First-principles data

At the PET-OMAD-S (machine-learned potential) level, InAl2P3 (space group Imm2) shows a shear modulus (Hill average) of 36.55 GPa, a Young's modulus (Hill average) of 94.54 GPa, a Poisson's ratio (Hill average) of 0.293, a Vickers hardness (empirical estimate) of 5.520 GPa, a longitudinal speed of sound in a polycrystal of 6.152 km/s and a transverse speed of sound in a polycrystal of 3.328 km/s. At the PET-MAD-S 1.6 (machine-learned potential) level, Ga3AlBAs5 (space group R3m) shows a shear modulus (Hill average) of 48.02 GPa, a Young's modulus (Hill average) of 118.2 GPa, an elastic constant C11 of 137.7 GPa, an elastic constant C12 of 41.58 GPa, an elastic constant C13 of 33.28 GPa and an elastic constant C33 of 169.6 GPa. At the SevenNet-0 (machine-learned potential) level, Ti2NbSb (space group Ama2) shows a shear modulus (Hill average) of 44.28 GPa, a Young's modulus (Hill average) of 119.8 GPa, a Poisson's ratio (Hill average) of 0.353, a longitudinal speed of sound in a polycrystal of 5.245 km/s, a transverse speed of sound in a polycrystal of 2.498 km/s and an elastic Debye temperature of 318.2 K. At the PBEsol level, MgZrCo4 (space group F-43m) shows a shear modulus (Hill average) of 72.26 GPa, a Young's modulus (Hill average) of 189.8 GPa, an elastic constant C11 of 246.7 GPa, an elastic constant C12 of 131.2 GPa, an elastic constant C44 of 83.96 GPa and a Poisson's ratio (Hill average) of 0.314. According to PBEsol, CaNiCl6 (space group R-3) has a shear modulus (Hill average) of 11.91 GPa, a Young's modulus (Hill average) of 31.79 GPa, an elastic constant C11 of 46.25 GPa, an elastic constant C12 of 18.75 GPa and an elastic constant C13 of 26.60 GPa. According to PBEsol, RbVCl6 (space group F-43m) has a shear modulus (Hill average) of 2.72 GPa, a Young's modulus (Hill average) of 7.34 GPa, an elastic constant C11 of 10.26 GPa, an elastic constant C12 of 7.11 GPa and an elastic constant C44 of 3.92 GPa. At the HSE06 level, MgMoCl6 (space group R-3) shows a shear modulus (Hill average) of 18.78 GPa, a Young's modulus (Hill average) of 45.13 GPa, an elastic constant C11 of 42.67 GPa, an elastic constant C12 of 7.27 GPa, an elastic constant C13 of 18.12 GPa and an elastic constant C33 of 64.00 GPa. At the SevenNet-l3i5 (machine-learned potential) level, RuAl5 (space group I4/mcm) shows a shear modulus (Hill average) of 28.75 GPa, a Young's modulus (Hill average) of 79.02 GPa, an elastic constant C11 of 132.9 GPa, an elastic constant C12 of 89.70 GPa, an elastic constant C13 of 74.95 GPa and an elastic constant C33 of 207.9 GPa. According to r2SCAN, CsPbI3 (space group Cmcm) has a shear modulus (Hill average) of 6.47 GPa, a Young's modulus (Hill average) of 16.93 GPa, an energy relative to the Pnma structure of 12.84 meV/atom, a Poisson's ratio (Hill average) of 0.308 and a longitudinal speed of sound in a polycrystal of 2.142 km/s. According to PBEsol, MgSc2SnO6 (space group R3) has a shear modulus (Hill average) of 77.94 GPa, a Young's modulus (Hill average) of 202.2 GPa, an elastic constant C11 of 291.4 GPa, an elastic constant C12 of 138.4 GPa and an elastic constant C13 of 102.2 GPa. At the PET-MAD-S 1.6 (machine-learned potential) level, Ba3NiO4 (space group I4/mmm) shows a shear modulus (Hill average) of 32.89 GPa, a Young's modulus (Hill average) of 88.01 GPa, an elastic constant C11 of 197.4 GPa, an elastic constant C12 of 103.1 GPa, an elastic constant C13 of 39.09 GPa and an elastic constant C33 of 114.5 GPa. At the EAM (force field) level, Co3Cu (space group P4/mmm) shows a shear modulus (Hill average) of 61.15 GPa, a Young's modulus (Hill average) of 162.5 GPa, an elastic constant C11 of 269.8 GPa, an elastic constant C12 of 70.70 GPa, an elastic constant C13 of 136.3 GPa and an elastic constant C33 of 198.1 GPa.